DFT results

| compound | space group | functional | result |
|---|---|---|---|
| VRu2Ir | P1 | r²SCAN | unit cell volume 108.5 Å³; number of atoms in the cell 8; volume per atom 13.56 Å³ |
| ordered W0.5Mo0.5O3 | Imma | DFT-LDA | volume of the conventional unit cell (32 atoms) 434.7 Å³; volume per atom 13.58 Å³ |
| Bi2AlSe2BrCl4 | P-1 | r2SCAN+rVV10 | volume of the unit cell (Z = 2) 554.2 Å³ |
| In4SiP | P-3m1 | r²SCAN | cell volume 299.3 Å³; number of formula units Z 2 |